We ran TM on Mo6C2AsP in Amm2 (remark: doubtful: it includes the strain energy of another functional's geometry) and found that its energy of mixing ΔE_mix (reference states: Mo₃CAs and Mo₃CP, both in space group Cmcm) is 8.392 meV atom⁻¹.